- rhombohedral ZrY₆O₁₂ in R3̄, No. 148, neutral O vacancy defect (next to 3 Y and 1 Zr), 38 atoms per supercell, pure elements as reference: HSE06 (remark: doubtful: it includes the strain energy of another functional's geometry) formation enthalpy -2.0 eV